LiCu3Te2 [I-42d]
functional: DFT-r2SCAN
total spin moment per formula unit: 0.00 μB

VSO₄·H₂O [C2/c]
functional: DFT-r2SCAN
remark: the magnetic order is undecided
total spin moment per formula unit: 3.00 μB

Be2SnGe2As2Te [P-4m2]
functional: DFT-r2SCAN
total spin moment per formula unit: 0.00 μB

NH₄CoBr₃ [P1̄]
functional: r2SCAN+U+rVV10
total spin moment per formula unit: 0.00 μB

K₂NiF₂Br₂ [C2/m]
functional: r2SCAN+rVV10
remark: another spin order may be lower
total spin moment per formula unit: 2.00 μB

K₆TiV₂F₁₈ [P3̄m1]
functional: PBE+U
remark: another spin order may be lower
total spin moment per formula unit: 2.00 μB

Sr2CaP2 [P3m1]
functional: LAK
total spin moment per formula unit: 0.00 μB

Sr₃SnCl₈ [I4/mmm]
functional: r2SCAN+rVV10
total spin moment per formula unit: 0.00 μB

KCuRhBr₆ [C2]
functional: r2SCAN+rVV10
total spin moment per formula unit: 1.00 μB

L12 Ag₃In
functional: DFT-r2SCAN
total spin moment per formula unit: 0.00 μB

Pd₃Ag₃Zn₂Al₄ [P3̄m1]
functional: revTPSS
total spin moment per formula unit: 0.00 μB

IrPt₅Ni₃ [P31m]
functional: PBEsol+SOC
remark: another spin order may be lower
total spin moment per formula unit: 3.17 μB

HfVPt₂S₈ [P2/m]
functional: rMS-RPBEl
remark: another spin order may be lower
total spin moment per formula unit: 1.06 μB

BiSbSe₃ [R3m]
functional: r2SCAN+rVV10
total spin moment per formula unit: 0.00 μB

Cu2Ge3As2Te2 [Pc]
functional: r2SCAN+rVV10
total spin moment per formula unit: 0.00 μB

AgIn7Nb8F48 [R-3]
functional: DFT-r2SCAN
total spin moment per formula unit: 0.00 μB

Co₃Ni₂ [R3̄m]
functional: DFT-r2SCAN
total spin moment per formula unit: 6.97 μB

IrCo3 [P-6m2]
functional: RPBE
total spin moment per formula unit: 5.41 μB

Be₁₅Nb₆Mn₈ [Fm3̄m]
functional: DFT-PBE
remark: another spin order may be lower
total spin moment per formula unit: 14.41 μB

TiMnO₄ [I4̄m2]
functional: DFT-HSE06
total spin moment per formula unit: 3.0 μB

Hf₃₁RuO₆₄ [Cm]
functional: DFT-r2SCAN
remark: the magnetic order is undecided
total spin moment per formula unit: 2.00 μB

MnNi₅ [Imm2]
functional: DFT-HSE06
remark: not the ground state
total spin moment per formula unit: 3.41 μB

CaMg₄SiSb₂ [R3̄m]
functional: DFT-r2SCAN
total spin moment per formula unit: 0.00 μB

CaCo₂O₄ [P2₁/m]
functional: DFT-r2SCAN
total spin moment per formula unit: 0.00 μB

LuIr₃Si₇ [R3̄c]
functional: DFT-r2SCAN
total spin moment per formula unit: 0.00 μB